Simulation summary

thulium sesquisulfide (Tm2S3) in P2/m, monoclinic was studied in DFT-r2SCAN, where its shear modulus equals 22 GPa and its Young's modulus equals 56 GPa.
YW3B4 in Pmm2 was studied in DFT-r2SCAN, where its shear modulus equals 157 GPa, its Young's modulus equals 385 GPa, its Poisson ratio equals 0.22, its density equals 12.1 g/cm³, its hydrostatic bulk modulus equals 226 GPa and its universal anisotropy index equals 0.60.